- CaHf2WO8 (Cmmm): r2SCAN C44 62.8 GPa, C55 96.9 GPa, C66 37.0 GPa